Simulation summary

When MgN₄Nb₂Sc in P2/m is calculated with DFT (r2SCAN), the reflectance (450 nm) is 28 %, the reflectance (550 nm) is 29 %, the reflectance (633 nm) is 62 % and the reflectance (650 nm) is 63 %.
We ran DFT (r2SCAN) on SrAg6P2 in P4/mmm and found that its field gradient Vzz (Sr) is 1.11 ×10²¹ V/m², its field gradient's asymmetry (Sr) is 0.00, its quadrupole coupling size (Sr) is 8.18 MHz, its highest NQR line (Sr) is 1.36 MHz, its field gradient Vzz (P) is 8.63 ×10²¹ V/m² and its field gradient's asymmetry (P) is 0.00.